{"compound": "ordered YMg0.5Zn1.5", "space_group": "P-3m1, No. 164", "method": "DFT-r2SCAN", "formation energy [eV per atom]": -0.4}